{"formula": "AlGaAs2 (110) covered by WB", "xc": "r²SCAN with HSE06 band edges", "remark": "this method failed its lab check", "electron barrier [eV]": 0.58, "hole barrier [eV]": 1.16}
{"formula": "Fm-3m Co2FeSi(110) on P-4m2 InGaP2(100) [zincblende (110)]", "xc": "r²SCAN+rVV10 with HSE06 band edges", "remark": "this method failed a lab check: a barrier's change between two metals on one substrate", "electron barrier [eV]": 0.28, "hole barrier [eV]": 1.50}